Computed values

compound, symmetry, case, expt., functional, remark, result
beta-TeI, C2/m, -, "band gap = 0.78 eV (β, single crystal, thermal gap from conductivity, electrical conductivity vs temperature)", HSE06+D3(BJ), -, calculated widest band gap in the vicinity of the Fermi level 1.348 eV; calculated E_LUMO − E_HOMO 1.348 eV
stannite copper zinc tin sulfide, -, "Zn-site Be, sublattice concentration 1/4", -, B3LYP, -, calculated widest band gap in the vicinity of the Fermi level 1.498 eV; calculated E_LUMO − E_HOMO 1.498 eV
Zn3BeTe4, P-43m, "Zn-site Ga, sublattice concentration 1/12", -, HSE06, -, calculated widest band gap in the vicinity of the Fermi level 1.681 eV; calculated E_LUMO − E_HOMO 0.000 eV
ScO2, C2/m, "Se substituting for O (next to 4 Sc), 1 in 16", -, HSE06, -, calculated widest band gap in the vicinity of the Fermi level 4.242 eV; calculated E_LUMO − E_HOMO 4.242 eV
pyrochlore lutetium titanate, -, -, -, TM, -, calculated widest band gap in the vicinity of the Fermi level 2.722 eV; calculated E_LUMO − E_HOMO 2.722 eV
wurtzite magnesium telluride, -, "Mg-site vanadium, sublattice concentration 1/18", "undoped MgTe (β, wurtzite, P63mc): band gap = 3.49 eV (direct)", M08-HX, doubtful, calculated widest band gap in the vicinity of the Fermi level 4.876 eV; calculated E_LUMO − E_HOMO 4.876 eV
AlInCaF6, P312, "Ca-site La, sublattice concentration 1/6", -, HSE06, -, calculated widest band gap in the vicinity of the Fermi level 4.250 eV; calculated E_LUMO − E_HOMO 0.765 eV; M_tot per cell 1 μB; maximum local spin moment 0.087 μB
W2CrTeO12, P1, "neutral W vacancy (5-fold site), 32-atom cell", -, DD-r2SCANH, -, calculated widest band gap in the vicinity of the Fermi level 3.321 eV; calculated E_LUMO − E_HOMO 3.321 eV; M_tot per cell 6 μB; maximum local spin moment 1.774 μB
GaPb7S4Te4, P1, middle pair, -, PBEsol, -, calculated widest band gap in the vicinity of the Fermi level 0.510 eV; calculated E_LUMO − E_HOMO 0.510 eV
Mg2ZnO3, P-3m1, "neutral H interstitial, 24-atom cell", -, r2SCAN0, "doubtful: the moment doesn't fit the electron count, so bands are partly filled on this k-mesh", calculated widest band gap in the vicinity of the Fermi level 3.660 eV; calculated E_LUMO − E_HOMO 0.000 eV; M_tot per cell 0.501 μB; maximum local spin moment 0.113 μB
Cu2ZnSnSe4, I-42m, "Rh substituting for Cu, 25% Rh", undoped Cu2ZnSnSe4 (kesterite): band gap = 1.0 eV (direct), r²SCAN, -, calculated widest band gap in the vicinity of the Fermi level 0.350 eV; calculated E_LUMO − E_HOMO 0.000 eV
HfSnGe2O7, C2, "Ge-site Ga, Ga doping level: 16.7%", -, PBEsol, -, calculated widest band gap in the vicinity of the Fermi level 1.755 eV; calculated E_LUMO − E_HOMO 0.240 eV
Cs2SbOF5, I4mm, "Cs-site Rb, sublattice concentration 1/8", -, PBEsol, -, calculated widest band gap in the vicinity of the Fermi level 3.165 eV; calculated E_LUMO − E_HOMO 3.165 eV
Sc3InAl2N6, Pm, -, -, HSE06, -, calculated widest band gap in the vicinity of the Fermi level 2.253 eV; calculated E_LUMO − E_HOMO 2.253 eV
Al2GaP2Sb, Cm, -, -, HISS, -, calculated widest band gap in the vicinity of the Fermi level 1.864 eV; calculated E_LUMO − E_HOMO 1.864 eV
ordered PbS0.4Se0.6, C2/m, "Pb-site In (next to 6 Se), sublattice concentration 1/15", -, optB88-vdW, -, calculated widest band gap in the vicinity of the Fermi level 0.440 eV; calculated E_LUMO − E_HOMO 0.000 eV